Computed values

orthorhombic Ca₃CsO [No. 38] by r2SCAN meta-GGA → magnetic moment 0.00 μB per atom
orthorhombic Fe₆Co₂Sr₇BaO₂₄ [No. 38] by r2SCAN+U → formation energy -2.13 eV per atom
tetragonal Bi₂Mn₃Ba₂O₂ [No. 139] by r2SCAN meta-GGA → formation energy -1.37 eV per atom
TiMo2Si2C5 [R3m], In substituting for Ti, 1 in 4 by r2SCAN meta-GGA → density of states within about 0.4 eV of the Fermi level 0.351 states/eV per atom